Simulation summary

When interfacial Y_Ni in NiSi(100)/Si(111) (areal density 1.3 × 10¹⁴ cm⁻²) is calculated with hybrid DFT (HSE06) (remark: another sort of site lies lower; the contact is strongly strained; a lone dopant may differ; an idealized interface; the same calculation in r2SCAN failed its lab check), the energy relative to the main interface site (in place of Si, in the third atomic layer of NiSi) is -0.89 eV, the energy relative to the main interface site (in place of Ni, in the fourth atomic layer of NiSi) is 0.00 eV and the energy relative to the main interface site (in place of Ni, in the interior of NiSi) is 1.89 eV.

We ran hybrid DFT (HSE06) on interfacial aluminum impurity on silicon lattice sites, PdSi(001) on Si(111) (areal density 1.3 × 10¹⁴ cm⁻²) (remark: an idealized interface; the same calculation in r2SCAN failed its lab check) and found that its energy relative to the main interface site (in place of Si, in the interior of Si) is 2.23 eV, its energy relative to the main interface site (in place of Si, in the third atomic layer of Si) is 1.85 eV, its energy relative to the main interface site (in place of Si, in the fourth atomic layer of PdSi) is 0.00 eV and its energy relative to the main interface site (in place of Si, in the interior of PdSi) is 0.12 eV.

When Mo substituting for Ti at the interface between C49-TiSi₂(010) and Si₀.₅Ge₀.₅(001) (areal density 1.62 × 10¹⁴ cm⁻²) is calculated with hybrid DFT (HSE06) (remark: an idealized interface; the same calculation in r2SCAN failed its lab check), the energy relative to the main interface site (in place of Ti, in the second atomic layer of C49-TiSi2) is 0.00 eV and the energy relative to the main interface site (in place of Ti, in the interior of C49-TiSi2) is 0.83 eV.

We ran DFT (r2SCAN) on Ge in place of Si at the interface of SiO2 on Si(001), graded model (1.69×10¹⁴ per cm²) (remark: energies inside the oxide are probably several eV too high; an idealized interface; this method failed its lab check) and found that its energy relative to the main interface site (in place of Si, in the interior of Si) is 0.07 eV, its energy relative to the main interface site (in place of Si, in the sixth atomic layer of Si) is 0.07 eV, its energy relative to the main interface site (in place of Si, in the third atomic layer of Si) is 0.05 eV, its energy relative to the main interface site (in place of Si, in the first atomic layer of Si) is 0.84 eV, its energy relative to the main interface site (in place of Si, in the second atomic layer of Si) is 0.00 eV and its energy relative to the main interface site (in place of Si, in the interior of SiO2) is 3.92 eV.

When boron occupying the germanium site at the interface of GaAs grown on (001)-oriented germanium (areal density 1.55 × 10¹⁴ cm⁻²) is calculated with hybrid DFT (HSE06), the energy relative to the main interface site (in place of Ge, in the interior of Ge) is 0.05 eV, the energy relative to the main interface site (in place of Ge, in the second atomic layer of Ge) is 0.00 eV and the energy relative to the main interface site (in place of Ge, in the first atomic layer of Ge) is 0.08 eV.

We ran hybrid DFT (HSE06) on interfacial tellurium impurity on germanium lattice sites, NiGe(101) on Ge(111) (areal density 1.79 × 10¹⁴ cm⁻²) (remark: an idealized interface; the same calculation in r2SCAN failed its lab check) and found that its energy relative to the main interface site (in place of Ge, in the interior of Ge) is 2.69 eV, its energy relative to the main interface site (in place of Ge, in the third atomic layer of Ge) is 1.73 eV, its energy relative to the main interface site (in place of Ge, in the first atomic layer of NiGe) is 0.00 eV and its energy relative to the main interface site (in place of Ge, in the interior of NiGe) is 1.23 eV.

We ran hybrid DFT (HSE06) on B-for-Si substitution at the Ag/Si interface, Ag(111) on Si(111) (areal density 1.95 × 10¹⁴ cm⁻²) (remark: a nearly equal site gives another shift; an idealized interface; the same calculation in r2SCAN failed its lab check) and found that its energy relative to the main interface site (in place of Si, in the interior of Si) is 0.45 eV, its energy relative to the main interface site (in place of Si, in the third atomic layer of Si) is 0.12 eV and its energy relative to the main interface site (in place of Si, in the second atomic layer of Si) is 0.00 eV.